{"compound": "EuGa2O(BO3)2", "space_group": "C2, No. 5", "method": "DFT-r2SCAN", "density of states at the Fermi level [per eV per atom]": 0.10}